Computed values

SrCaCd2P3 (space group Cm) / HSE06 hybrid DFT / excess enthalpy over a mechanical mixture of C2/m Sr2Cd2P3 and C2/m Ca2Cd2P3 6.352 meV per atom